Computed values

At the r²SCAN+rVV10 level, melt-quenched amorphous Si<sub>22.4</sub>B<sub>10.6</sub>Sr<sub>9.3</sub>O<sub>33.5</sub>N<sub>24.3</sub> (remark: a learned potential made the glass) shows a vibrational entropy (300 K) of 1.79 k_B per atom and a vibrational zero-point energy of 103 meV per atom.